Computed values

When monoclinic Hf1 K1 O3 (space group C2/m) is calculated with r²SCAN, the cell volume V is 283.5 Å³ and the number of atoms in the cell is 20. When orthorhombic Ba1 Cd1 O1 Te1 (space group Cmcm) is calculated with rev-vdW-DF2, the cell volume V is 412.4 Å³ and the number of atoms in the cell is 16. When rhombohedral Pt1 S6 Sn2 (space group R-3) is calculated with PET-OMat-S+D3(BJ) (machine-learned potential) (remark: doubtful: it relaxed to a cell whose proportions differ from the given one's by over 8%), the cell volume V (hexagonal axes) is 564.9 Å³ and the number of atoms in the cell is 27. We ran r²SCAN on aluminum and found that its cell volume V (4 atoms) is 63.64 Å³ and its volume per atom is 15.91 Å³. When cubic Sn3 U1 (space group Pm-3m) is calculated with r²SCAN (remark: not the ground state; doubtful), the cell volume V is 102.4 Å³ and the number of atoms in the cell is 4. When tetragonal Ir2 Ni1 Pt1 (space group I-4m2) is calculated with MACE-MPA-0 (machine-learned potential), the cell volume V is 111.5 Å³ and the number of formula units Z is 2. We ran r²SCAN+rVV10 on Zr(SO4)2 (space group Pnma) and found that its cell volume V (Z = 4) is 510.0 Å³. When Y3In4 (space group R-3) is calculated with r²SCAN, the cell volume V (hexagonal axes, 42 atoms) is 1100 Å³. When CsSbS2 (space group P21/c) is calculated with rev-vdW-DF2, the cell volume V is 515.7 Å³ and the number of atoms in the cell is 16. When Gd3AlS6 (space group Cmc21) is calculated with r²SCAN, the cell volume V (Z = 4) is 937.6 Å³ and the volume per atom is 23.44 Å³. When rhombohedral ordered Sn0.5GeSi1.5N4 (space group R-3m) is calculated with GGA-PBEsol, the cell volume V (hexagonal axes, 42 atoms) is 404.3 Å³. We ran r²SCAN+rVV10 on rhombohedral Ca2 Ir1 Si1 (space group R3m) and found that its cell volume V (hexagonal axes) is 329.5 Å³ and its number of atoms in the cell is 12. When WNi3 (space group P63/mmc) is calculated with HISS, the cell volume V (8 atoms) is 91.10 Å³ and the volume per atom is 11.39 Å³. When RuIn3 (space group P42/mnm) is calculated with r²SCAN, the cell volume V is 359.8 Å³ and the number of atoms in the cell is 16. We ran optPBE-vdW on tetragonal Cu2 In2 Ni1 Pd1 Zr2 (space group P-4m2) and found that its cell volume V (Z = 1) is 136.1 Å³ and its volume per atom is 17.01 Å³. When orthorhombic Co1 Sn2 Y1 (space group Immm) is calculated with r²SCAN, the cell volume V is 685.1 Å³, the number of atoms in the cell is 32 and the volume per atom is 21.41 Å³. When GeTe (space group Pmma) is calculated with rev-vdW-DF2, the cell volume V (4 atoms) is 138.6 Å³. We ran rSCAN on rock-salt sodium bromide (space group Fm-3m) and found that its cell volume V (Z = 4) is 210.1 Å³ and its volume per atom is 26.26 Å³. We ran r²SCAN on hexagonal La1 Mg3 Pd2 (space group P6/mmm) and found that its cell volume V (Z = 1) is 127.7 Å³. When CrCo3 (space group R-3m) is calculated with PET-OMat-S (machine-learned potential), the cell volume V (hexagonal axes, Z = 3) is 130.0 Å³ and the volume per atom is 10.84 Å³. We ran GGA-PBEsol on Ta3Re7 (space group P3m1) and found that its cell volume V (Z = 1) is 155.5 Å³. We ran r²SCAN+rVV10 on orthorhombic Ag2 Ba1 Ge1 Si1 (space group Fmm2) and found that its cell volume V is 440.0 Å³ and its number of atoms in the cell is 20. When Ta2NbAu6Ga3 (space group Cmmm) is calculated with HSE03, the cell volume V (Z = 2) is 410.8 Å³. We ran r²SCAN+D4 on monoclinic ordered W0.5Mo0.5S4 (space group Pc) and found that its cell volume V is 935.6 Å³ and its number of atoms in the cell is 40. We ran r²SCAN on covellite copper(II) sulfide (space group P63/mmc) and found that its cell volume V (Z = 6) is 201.2 Å³. We ran PET-OMat-S (machine-learned potential) on trigonal N6 Nb4 Ru1 V1 (space group P3m1) and found that its cell volume V is 126.7 Å³, its number of formula units Z is 1 and its volume per atom is 10.56 Å³. When monoclinic Cd2 Hg2 Te5 Zn1 (space group Cm) is calculated with r²SCAN+rVV10, the cell volume V is 664.6 Å³ and the number of formula units Z is 2. We ran r²SCAN+rVV10 on cubic Ag1 Al1 Hf1 Pd1 (space group F-43m) and found that its cell volume V (16 atoms) is 267.2 Å³ and its volume per atom is 16.70 Å³. When monoclinic Pd1 Si2 Ti1 (space group P21/m) is calculated with GGA-PBEsol, the cell volume V is 117.4 Å³, the number of atoms in the cell is 8 and the volume per atom is 14.68 Å³. We ran r²SCAN on trigonal C2 Ga2 V3 W1 (space group P3m1) and found that its cell volume V is 97.11 Å³, its number of atoms in the cell is 8 and its volume per atom is 12.14 Å³. We ran SevenNet-l3i5 (machine-learned potential) on cubic B1 F4 In1 Se1 (space group F-43m) and found that its cell volume V (Z = 4) is 422.5 Å³. When Sr2FeTaO6 (space group Fm-3m) is calculated with r²SCAN, the cell volume V (Z = 4) is 504.7 Å³.